Computed values

With r²SCAN with spin–orbit coupling, we obtain for antiperovskite TlSm3C (remark: The undoped crystal's own electrons and holes change the coefficient by 10 μV/K or more up to 10²⁰ per cm³ at 300 K, up to 10²¹ at 600 K and up to 10²¹ at 900 K, and the second set's often at heavier doping and lower temperature too. Those values hang on the overlap, and on giving electrons and holes the same relaxation time. r2SCAN can close a real gap. In the DFT code and without spin-orbit coupling, HSE06 gives these bands no gap) a Seebeck coefficient α at 300 K without doping of 18 μV K⁻¹, a Seebeck coefficient α at 600 K without doping of 14 μV K⁻¹ and a Seebeck coefficient α at 900 K without doping of 9 μV K⁻¹. Calculations on GaCaBaF7 [P2/c] (calculated at 300 K) with r2SCAN meta-GGA yield a lattice thermal conductivity along the a axis of 1.4 W m⁻¹ K⁻¹, a b-axis lattice thermal conductivity of 1.3 W m⁻¹ K⁻¹ and a κ_lat (c axis) of 1.1 W m⁻¹ K⁻¹. Calculations on RuLa3Te2 [I4/mmm] with r²SCAN+rVV10 yield a free-carrier plasma energy without interband screening of 2.82 eV, a smallest principal value of unscreened ħω_p of 1.17 eV, a lowest bulk plasmon energy of 10.80 eV, a solar absorptance of an opaque sample of 64 %, a fraction of daylight transmitted by a 10-nm-thick film of 49 % and a hyperbolic window width of 0.16 eV. Calculations on Ca5Si4 [C2/m] with r2SCAN meta-GGA yield a ⟨V_Bader⟩(Ca) of 15.6 Å³ and a ⟨V_Bader⟩(Si) of 36.5 Å³. Calculations on a (11-1)-oriented Rb2GeS3 surface [C2/m] (top layer Rb, then S, from the bulk band edges) with HSE06 hybrid DFT yield a valence band maximum below the vacuum level of 5.24 eV. With r2SCAN meta-GGA, we obtain for Ni9Cr2Ge [P4/mmm] an on-site magnetic moment m_Cr of 2.50 μB. With r2SCAN meta-GGA, we obtain for CaRh2Zn4 [P42/mnm] an electric field gradient Vzz at Zn of 4.98 ×10²¹ V/m², a Zn quadrupolar asymmetry parameter ηQ of 0.37, an absolute value of the nuclear quadrupole coupling constant of zinc of 14.7 MHz and a highest pure quadrupole resonance frequency of zinc of 4.29 MHz. With r²SCAN+rVV10, we obtain for SrPdCl6 [R-3m] a density-of-states mass of conduction electrons of 2.8 m₀, an effective density of states in the conduction band at 300 K of 1.2e+20 per cm³, an energy separation to the next conduction band of 0.00 eV, a mh of 1.7 m₀, a mh* (DOS) of 1.8 m₀ and a Nv at 300 K of 6e+19 per cm³.